- CsTaS3 (P63mc): SevenNet-0 (machine-learned potential) unit cell volume 298.6 Å³, number of atoms in the cell 10
- Li5PTe (P4/mmm): DFT (PBEsol) unit-cell volume (7 atoms) 117.2 Å³
- Nb6FeBi2 (P-62m): HSE06 hybrid DFT unit cell volume 167.3 Å³, number of formula units Z 1
- Y2Bi4O9 (C2/m): MACE-MPA-0 (machine-learned potential) volume of the conventional unit cell 489.5 Å³, number of atoms in the cell 30
- EuAgO2 (R-3m): DFT (PBE) conventional cell volume (hexagonal axes) 215.2 Å³, number of formula units Z 3
- Li3PdGa3Sn2 (P-62m): DFT (PBEsol) unit cell volume 157.3 Å³, number of atoms in the cell 9
- Ir7Ge3Si (P-6m2): r2SCAN+D3(BJ)-ATM volume of the unit cell 166.6 Å³, number of atoms in the cell 11
- C13H6F4O4Se (P212121): r2SCAN+D3(BJ) cell volume V (Z = 4) 1213 Å³
- MnP-type nickel germanide: DFT (PBEsol) cell volume V (8 atoms) 104.7 Å³
- MoCo3Si5 (P3m1): PET-OMat-S (machine-learned potential) unit-cell volume 120.1 Å³, number of atoms in the cell 9
- DyPt4In (F-43m): r2SCAN meta-GGA unit cell volume (24 atoms) 435.4 Å³
- ZrSi3O8 (Fmm2): SevenNet-l3i5 (machine-learned potential) volume of the conventional unit cell (48 atoms) 1008 Å³, volume per atom 21.01 Å³
- Sr2NpTiO6 (C2/m): r2SCAN+U unit cell volume (20 atoms) 278.8 Å³, volume per atom 13.94 Å³
- Hg4SSeTe2 (P-42m): DFT-LDA volume of the conventional unit cell 240.3 Å³, number of atoms in the cell 8
- Cs2Au4CdS4 (Ibam): PET-MAD-S 1.6 (machine-learned potential) cell volume V (44 atoms) 1233 Å³
- alpha-germanium selenide (Pnma): r2SCAN+rVV10 unit-cell volume 189.2 Å³, number of formula units Z 4
- SmMn(SeO3)2Cl (P-1): r2SCAN+U cell volume 349.1 Å³, number of atoms in the cell 22
- Fr4AgAu3S4 (C2/m): DFT (PBEsol) volume of the unit cell (24 atoms) 822.0 Å³
- L21 YPd2Sn: DFT (PBEsol) volume of the conventional unit cell (16 atoms) 299.9 Å³
- Rb2MgSiO4 (I-42m): HSE06 hybrid DFT cell volume (16 atoms) 257.1 Å³
- K2FeIO6 (P-3m1): r2SCAN meta-GGA conventional cell volume (Z = 1) 163.9 Å³
- GaTi3O6 (P-1): r2SCAN+U volume of the unit cell 240.8 Å³, number of formula units Z 2
- MnCuGe (P4/nmm): r2SCAN meta-GGA unit cell volume (6 atoms) 86.52 Å³
- MgNiAgIn (P-42m): MACE-MPA-0 (machine-learned potential) volume of the unit cell (16 atoms) 272.1 Å³